Computed values

MgNaAs (#129) by r²SCAN => effective mass of electrons 0.17 m_e
AgPt<sub>3</sub>La<sub>2</sub>As<sub>4</sub> (#115) by r²SCAN => average QTAIM atomic volume of La 21.7 Å^3, average QTAIM atomic volume of Pt 22.0 Å^3, average QTAIM atomic volume of Ag 18.1 Å^3, average QTAIM atomic volume of As 18.6 Å^3
triclinic SmBO<sub>3</sub>, Eu<sub>Sm</sub>, Wyckoff site 2i, x = 0.44, y = 0.22, z = 0.81 by HSE (remark: 4f levels left out) => acceptor level (1−/0) above E<sub>v</sub> 4.11 eV, acceptor level (1−/0) below E<sub>c</sub> 2.86 eV, double acceptor level (2−/1−) above E<sub>v</sub> 6.68 eV, double acceptor level (2−/1−) below E<sub>c</sub> 0.29 eV
AlN (10-10) on top of 6H SiC (10-10) by r2SCAN+rVV10 with HSE06 band edges => ΔE<sub>v</sub> (AlN relative to SiC) -1.87 eV, ΔE<sub>c</sub> (AlN relative to SiC) 0.864 eV
Ga<sub>2</sub>Hf<sub>6</sub>C (#123) by PET-OMat-S (machine-learned potential) => c<sub>44</sub> 67.76 GPa, Poisson's ratio (Hill) 0.289, longitudinal acoustic velocity (polycrystalline average) 4.115 km s⁻¹, polycrystalline transverse sound velocity 2.243 km s⁻¹, Θ<sub>D</sub> (elastic) 280.4 K
ZnKCsH<sub>4</sub> (#63) by r²SCAN => E<sub>hull</sub> 52 meV per atom, atomisation energy per atom 2.05 eV atom⁻¹, theoretical density 2.76 g/cm³
orthorhombic ZnSiN<sub>2</sub> (#33) by Boltzmann equation in r2SCAN => off-diagonal share of the lattice thermal conductivity at 300 K from r2SCAN Boltzmann transport 0.41 %, r2SCAN Boltzmann-transport lattice thermal conductivity anisotropy (highest/lowest direction) at 300 K 1.19, minimum over directions of the lattice thermal conductivity κ<sub>l</sub> at 300 K from r2SCAN Boltzmann transport 50.73 W/m·K, average relative linewidth ⟨Γ/ω⟩ at 300 K from the r2SCAN phonon Boltzmann equation 0.75 %, r²SCAN-calculated mean κ<sub>ph</sub> at 300 K 54.4 W/m·K
Hf<sub>3</sub>ON (#161) by r²SCAN => incompressibility 213 GPa